BaLa2O4 in Pnma by DD-RSH-CAM with spin-orbit coupling -> calculated minimum direct energy gap less the fundamental gap with the dielectric-dependent range-separated hybrid DD-RSH-CAM 0.10 eV
NaScGeS4 in Pnma by DD-RSH-CAM with spin-orbit coupling -> calculated minimum direct energy gap less the fundamental gap with the dielectric-dependent range-separated hybrid DD-RSH-CAM 0.08 eV
Cu2CdO4 in I41/a by DD-RSH-CAM with spin-orbit coupling -> calculated minimum direct energy gap less the fundamental gap with the dielectric-dependent range-separated hybrid DD-RSH-CAM 0.00 eV
ordered Hg0.5Zn0.5SiAs2 in I-4 by DD-RSH-CAM with spin-orbit coupling -> calculated minimum direct energy gap less the fundamental gap with the dielectric-dependent range-separated hybrid DD-RSH-CAM 0.00 eV
Ca3SiO5 in P63mc by DD-RSH-CAM -> calculated minimum direct energy gap less the fundamental gap with the dielectric-dependent range-separated hybrid DD-RSH-CAM 0.00 eV
K2PdTe2 in Immm by DD-RSH-CAM with spin-orbit coupling -> calculated minimum direct energy gap less the fundamental gap with the dielectric-dependent range-separated hybrid DD-RSH-CAM 1.18 eV
MgGeSb2 in I-42d by DD-RSH-CAM with spin-orbit coupling -> calculated minimum direct energy gap less the fundamental gap with the dielectric-dependent range-separated hybrid DD-RSH-CAM 0.00 eV
K2AgTaS4 in Fddd by DD-RSH-CAM with spin-orbit coupling -> calculated minimum direct energy gap less the fundamental gap with the dielectric-dependent range-separated hybrid DD-RSH-CAM 0.00 eV
BiAlTeO6 in P-31c by DD-RSH-CAM with spin-orbit coupling -> calculated minimum direct energy gap less the fundamental gap with the dielectric-dependent range-separated hybrid DD-RSH-CAM 0.24 eV
BiOF in P42/m by DD-RSH-CAM with spin-orbit coupling -> calculated minimum direct energy gap less the fundamental gap with the dielectric-dependent range-separated hybrid DD-RSH-CAM 0.00 eV
WSeS (tungsten sulfoselenide) in P-3m1 by DD-RSH-CAM with spin-orbit coupling -> calculated minimum direct energy gap less the fundamental gap with the dielectric-dependent range-separated hybrid DD-RSH-CAM 0.53 eV
ordered BeGe0.5Si0.5N2 in I-4 by DD-RSH-CAM with spin-orbit coupling -> calculated minimum direct energy gap less the fundamental gap with the dielectric-dependent range-separated hybrid DD-RSH-CAM 0.11 eV